First-principles data

Crystal  Space group  System  Functional  DMFT band gap in the paramagnetic phase [eV]  Largest long-lived local moment along one axis in paramagnetic DMFT [μ_B]  Largest equal-time local moment along one axis in DMFT [μ_B]
NiBO$_{2}$  I$\bar{4}$2d  double counting: following, bands: r2scan, kelvin: 600  r2SCAN+DMFT at 600 K, paramagnetic  4.0  0.96  1.02